DFT results

r2SCAN predicts that rhombohedral Li3Fe5O12 in No. 146 (remark: the magnetic order is undecided) has an energy gain of the FM state over the most stable alternative spin configuration of -43 meV per magnetic atom.
r2SCAN gives trigonal MnAg11O2 in No. 164 an energy gain of the FM state over the most stable alternative spin configuration of -46 meV per magnetic atom.
r2SCAN+U predicts that orthorhombic K4ScCr2F12 in No. 43 has an energy gain of the FM state over the most stable alternative spin configuration of -6 meV per magnetic atom.
r2SCAN+U gives monoclinic Fe7TiO12 in No. 8 an energy gain of the FM state over the most stable alternative spin configuration of -131 meV per magnetic atom.